First-principles data

Compound; Symmetry; Method; Result
triclinic C15H13ClI2N2O3; P-1; r2SCAN+rVV10; "minimum H–O interatomic distance 0.98 Å; minimum H–N interatomic distance 1.03 Å; minimum C–H interatomic distance 1.08 Å; minimum C–O interatomic distance 1.23 Å; minimum C–N interatomic distance 1.29 Å; closest C–C contact distance 1.38 Å"
CsBaCrO4; P21/m; r2SCAN+U; "minimum Cr–O interatomic distance 1.70 Å; minimum Ba–O interatomic distance 2.67 Å; minimum Cs–O interatomic distance 3.12 Å"
triclinic HgSe2·2NH3; P-1; r2SCAN+rVV10; "minimum N–H interatomic distance 1.02 Å; closest Se–Se contact distance 2.38 Å; minimum Hg–Se interatomic distance 2.50 Å"
hexagonal CaCu2Zn3; P6/mmm; DFT-r2SCAN; "minimum Cu–Zn interatomic distance 2.54 Å; minimum Ca–Cu interatomic distance 3.01 Å"
orthorhombic Bi3ScO7; C2221; DFT-r2SCAN; "minimum Sc–O interatomic distance 2.10 Å; minimum Bi–O interatomic distance 2.15 Å"
cubic FeCo; Fd-3m; DFT-r2SCAN; "closest Co–Co contact distance 2.45 Å; closest Fe–Fe contact distance 2.45 Å"
cubic MgZn4Sn; F-43m; DFT-r2SCAN; "closest Zn–Zn contact distance 2.62 Å; minimum Mg–Zn interatomic distance 3.10 Å; minimum Zn–Sn interatomic distance 3.10 Å"
rhombohedral Ba2MgC6O6N6; R-3; DFT-r2SCAN; "minimum C–O interatomic distance 1.29 Å; minimum C–N interatomic distance 1.34 Å; minimum Mg–O interatomic distance 2.12 Å; minimum Ba–N interatomic distance 2.82 Å"
triclinic MoO(SO4); P-1; r2SCAN+U; "minimum S–O interatomic distance 1.46 Å; minimum Mo–O interatomic distance 1.81 Å"
trigonal La2H2I3Cl; P3m1; r2SCAN+rVV10; "minimum La–H interatomic distance 2.41 Å; minimum La–Cl interatomic distance 2.94 Å; minimum H–I interatomic distance 3.24 Å; minimum La–I interatomic distance 3.26 Å"
La3Bi; Pm-3m; r2SCAN+rVV10; "minimum La–Bi interatomic distance 3.56 Å; closest La–La contact distance 3.56 Å"
orthorhombic TiFe14Ga; Cmmm; DFT-r2SCAN; "closest Fe–Fe contact distance 2.44 Å; minimum Fe–Ga interatomic distance 2.50 Å; minimum Ti–Fe interatomic distance 2.50 Å"
monoclinic GaSe (gallium selenide); C2/m; r2SCAN+rVV10; "closest Ga–Ga contact distance 2.44 Å; minimum Ga–Se interatomic distance 2.47 Å"